DFT results

iron dinitride (FeN₂) (Pnnm, no. 58) was studied in r²SCAN, where its root-mean-square displacement of Fe along one axis at 0 K equals 0.035 angstrom and its root-mean-square displacement of N along one axis at 0 K equals 0.048 angstrom.
r-boron monosulfide was studied in r²SCAN+rVV10, where its root-mean-square displacement of B along one axis at 0 K equals 0.054 angstrom and its root-mean-square displacement of S along one axis at 0 K equals 0.044 angstrom.